According to AM05, the barium calcium osmium oxide Ba2CaOsO6 (I4/m, No. 87) (remark: not the ground state; doubtful: the smearing may have much effect on the result) has a magnetic moment of 0.85 μB per formula unit.
At the r²SCAN level, the tantalum boride TaB (Cmcm, No. 63) shows a magnetic moment of 0.00 μB per formula unit.